DFT results

When monoclinic SnPt2O6 [Pm] is calculated with HSE06, the unit cell volume is 228.6 Å³ and the number of atoms in the cell is 18.
We ran PET-MAD-S 1.6 (machine-learned potential) on tetragonal BiAgF4 [P4/mmm] and found that its unit cell volume (Z = 1) is 91.04 Å³.
When triclinic SnZnTl2Cl6 [P1] is calculated with r2SCAN+rVV10, the unit cell volume is 285.4 Å³ and the number of formula units Z is 1.
When V2CoNiIr2Al2 [P-4m2] is calculated with r2SCAN, the unit cell volume (Z = 1) is 103.7 Å³ and the volume per atom is 12.96 Å³.
When tetragonal Pt3ReY2Si4 [P-4m2] is calculated with HSE06, the unit cell volume is 169.8 Å³ and the number of atoms in the cell is 10.
When rhombohedral Sn2GaCuO6 [R3] is calculated with PBEsol, the unit cell volume (hexagonal axes, 30 atoms) is 341.1 Å³.
When rhombohedral NbZr3C4 [R-3m] is calculated with PBE, the unit cell volume (hexagonal axes) is 301.6 Å³ and the number of formula units Z is 3.
When rhombohedral AuNa2F [R-3m] is calculated with PBEsol, the unit cell volume (hexagonal axes) is 190.7 Å³ and the number of atoms in the cell is 12.
We ran MACE-MPA-0 (machine-learned potential) on hexagonal Au3Si [P6_3/mmc] and found that its unit cell volume is 140.9 Å³ and its number of formula units Z is 2.
We ran r2SCAN+rVV10 on OsCl2F2 [Cmmm] and found that its unit cell volume is 174.4 Å³ and its number of atoms in the cell is 10.
When trigonal AlSrGeH [P3m1] is calculated with PET-OMAD-S (machine-learned potential), the unit cell volume is 74.93 Å³ and the number of formula units Z is 1.
When tetragonal MoTa7 [P4/mmm] is calculated with HSE06, the unit cell volume is 141.5 Å³ and the number of formula units Z is 1.
We ran PBEsol on rhombohedral NiNbTa2P2S2 [R3m] and found that its unit cell volume (hexagonal axes, Z = 3) is 360.2 Å³.
When tetragonal Au2PtCa [P4/mmm] is calculated with rev-vdW-DF2, the unit cell volume is 72.85 Å³ and the number of atoms in the cell is 4.
We ran PBEsol on HfRuCrN3 [I4mm] and found that its unit cell volume (Z = 2) is 119.3 Å³.
When hexagonal CuAgN [P6_3/mmc] is calculated with PET-OMat-S (machine-learned potential), the unit cell volume (Z = 2) is 78.32 Å³ and the volume per atom is 13.05 Å³.
We ran Stillinger-Weber (force field) on orthorhombic ZnCd2S2Se [Imm2] and found that its unit cell volume is 289.2 Å³ and its number of atoms in the cell is 12.
We ran optB88-vdW on orthorhombic MoReP2I2 [Pmc2_1] and found that its unit cell volume (Z = 2) is 285.0 Å³.
When hexagonal CuMg2Ba2P3 [P6_3/mmc] is calculated with r2SCAN+rVV10, the unit cell volume is 386.4 Å³, the number of formula units Z is 2 and the volume per atom is 24.15 Å³.
We ran r2SCAN on tetragonal ZnAu9Mg2 [P4/mmm] and found that its unit cell volume (12 atoms) is 205.2 Å³.
We ran PBEsol on tetragonal WTiO5 [I4mm] and found that its unit cell volume (Z = 2) is 243.5 Å³.
We ran SevenNet-0 (machine-learned potential) on cubic NbVK2O6 [Fm-3m] and found that its unit cell volume is 494.8 Å³, its number of formula units Z is 4 and its volume per atom is 12.37 Å³.
We ran BLYP on cubic FeMoV2 [Fm-3m] and found that its unit cell volume (Z = 4) is 217.3 Å³ and its volume per atom is 13.58 Å³.
When In2Ga4Te3S3 [Cm] is calculated with SCAN+rVV10, the unit cell volume (Z = 2) is 643.1 Å³.
We ran PBEsol on orthorhombic Hg5AgScZr [Amm2] and found that its unit cell volume (16 atoms) is 322.1 Å³.
We ran r2SCAN on Cu4Ag3Sn3 [P3m1] and found that its unit cell volume (Z = 1) is 187.3 Å³.
We ran PET-OMat-S (machine-learned potential) on hexagonal Ru3Ge [P6_3/mmc] and found that its unit cell volume is 112.5 Å³, its number of atoms in the cell is 8 and its volume per atom is 14.06 Å³.
When rhombohedral Zn2CdMg2O5 [R3m] is calculated with PBEsol, the unit cell volume (hexagonal axes, 30 atoms) is 379.5 Å³.
When tetragonal CuAg2SbTe4 [I-42m] is calculated with r2SCAN+SOC, the unit cell volume is 502.5 Å³, the number of atoms in the cell is 16 and the volume per atom is 31.41 Å³.
When cubic LuCs3F6 [Fm-3m] is calculated with r2SCAN, the unit cell volume (Z = 4) is 957.0 Å³.
We ran r2SCAN+rVV10 on orthorhombic NbSr2O3N [Cmcm] and found that its unit cell volume (28 atoms) is 410.5 Å³ and its volume per atom is 14.66 Å³.
When monoclinic BaBiO3 [C2/m] is calculated with PBE, the unit cell volume is 342.3 Å³, the number of atoms in the cell is 20 and the volume per atom is 17.11 Å³.